{"formula": "InZrHf₂", "sg": "#123", "xc": "r²SCAN", "enthalpy of formation [eV per atom]": -0.22}
{"formula": "Zn₂CuY", "sg": "#63", "xc": "r²SCAN", "principal component of the electric field gradient at the yttrium site [×10²¹ V/m²]": 3.45, "EFG asymmetry parameter η at the Y site": 0.77, "principal component of the electric field gradient at the copper site [×10²¹ V/m²]": 5.14, "EFG asymmetry parameter η at the Cu site": 0.19, "absolute value of the nuclear quadrupole coupling constant of copper [MHz]": 27.3, "frequency of the uppermost Cu NQR line [MHz]": 13.8}